First-principles data

Crystal, Symmetry, Method, D(E_F) [per eV per atom]
orthorhombic La₃Cu₄P₄, No. 71, r2SCAN meta-GGA, 0.46